First-principles data

According to r2SCAN with HSE06 band edges, V_Ge in barium digermanide (space group Pnma) (4c site (0.42, 0.25, 0.59), most favorable growth conditions for this defect) has a formation energy in the +2 charge state with the Fermi level at the valence band maximum of 0.28 eV, a formation energy in the +1 charge state with the Fermi level at the valence band maximum of 0.34 eV, a formation energy in the 0 charge state with the Fermi level at the valence band maximum of 0.70 eV, a formation energy in the -1 charge state with the Fermi level at the valence band maximum of 1.71 eV and a formation energy in the -2 charge state with the Fermi level at the valence band maximum of 2.82 eV.
According to r2SCAN+rVV10 with HSE06 band edges, V_Sb in ordered In₀.₂₅Al₀.₇₅Sb (space group P4̄3m) (growth conditions most conducive to defect formation) (remark: further charges may be stable) has a formation energy in the -3 charge state with the Fermi level at the valence band maximum of 6.33 eV.